Calculated properties

Compound  Symmetry  Method  Specific heat at 300 K [J/(g K)]
La2Pd2O5  P42/m  r²SCAN  0.327